DFT results

[hybrid DFT (HSE06)] triclinic Zn₆S₂Te₃Se [P1, triclinic]: unit cell volume (Z = 1) = 296.5 Å³
[r²SCAN+D3(BJ)] orthorhombic potassium lithium oxide K₃LiO₂ [Ibam, orthorhombic]: unit cell volume = 457.7 Å³, number of atoms in the cell = 24
[hybrid DFT (HSE06)] monoclinic Cu₃SiO₄ [C2, monoclinic]: unit cell volume = 178.7 Å³, number of formula units Z = 2
[DFT (r2SCAN)] tetragonal cadmium beryllium telluride Cd₃BeTe₄ [I4̄2m, tetragonal]: unit cell volume = 507.0 Å³, number of formula units Z = 2
[DFT (r2SCAN)] rhombohedral CoIr₃Sb₄Te₄ [R3, rhombohedral]: unit cell volume (hexagonal axes) = 787.7 Å³, number of atoms in the cell = 36
[MACE-MPA-0 (machine-learned potential)] KNO2 [Amm2] (remark: doubtful: it relaxed to a cell whose proportions differ from the given one's by over 8%): unit cell volume (Z = 2) = 143.1 Å³, volume per atom = 17.88 Å³
[DFT (r2SCAN)] Hf5Si3 [P63/mcm]: unit cell volume = 292.5 Å³, number of atoms in the cell = 16
[PET-MAD-S 1.6 (machine-learned potential)] hexagonal intermetallic Y₃CuAg₂Mg₃ [P6̄2m, hexagonal]: unit cell volume (9 atoms) = 206.4 Å³
[DFT (r2SCAN)] hexagonal lutetium copper silicide LuCuSi [P6₃/mmc, hexagonal]: unit cell volume (Z = 2) = 104.2 Å³
[DFT (r2SCAN)] hexagonal scandium tin silicide Sc₆Sn₂Si [P6̄2m, hexagonal]: unit cell volume = 203.9 Å³, number of formula units Z = 1
[vdW-DF-cx] rhombohedral intermetallic Ti₂CoCuAl₄ [R3̄m, rhombohedral]: unit cell volume (hexagonal axes, 24 atoms) = 338.5 Å³
[hybrid DFT (HSE06)] cubic intermetallic NiPt [Pm3̄m, cubic]: unit cell volume = 25.64 Å³, number of formula units Z = 1
[DFT-PBEsol] monoclinic hafnium zirconium niobium oxide HfZrNb₂O₈ [Pm, monoclinic]: unit cell volume (12 atoms) = 131.0 Å³
[DFT (r2SCAN)] orthorhombic nickel copper germanide NiCu₁₇Ge₂ [Pmm2, orthorhombic]: unit cell volume = 468.8 Å³, number of atoms in the cell = 40, volume per atom = 11.72 Å³
[DFT-PBEsol] tetragonal CaMgAsH [P4/nmm, tetragonal]: unit cell volume = 142.4 Å³, number of formula units Z = 2, volume per atom = 17.81 Å³
[CHGNet 0.3.0 (machine-learned potential)] NaCl-type HgSe: unit cell volume (8 atoms) = 196.8 Å³, volume per atom = 24.60 Å³